With r²SCAN, we obtain for orthorhombic Ca3LaNi2Co2N4 (space group Cmm2) a bulk modulus of 111 GPa.